We ran r2SCAN on La4Au9Al13 in P-6m2 and found that its energy above the convex hull is 0.0 meV per atom, its cohesive energy of the solid is 4.33 eV per atom, its electronic density of states at the Fermi level N(EF) is 0.38 per eV per atom, its unrenormalized Sommerfeld coefficient γ0 is 23.1 mJ/(mol K²), its mass density is 8.71 g cm⁻³ and its E_form (SOC) is -0.785 eV per atom. When La3Ir2Zn3 in Cmcm is calculated with r2SCAN, the energy above the convex hull is 25 meV per atom, the cohesive energy of the solid is 4.39 eV per atom, the electronic density of states at the Fermi level N(EF) is 0.70 per eV per atom, the unrenormalized Sommerfeld coefficient γ0 is 13.12 mJ/(mol K²), the mass density is 9.12 g cm⁻³ and the E_form (SOC) is -0.576 eV per atom.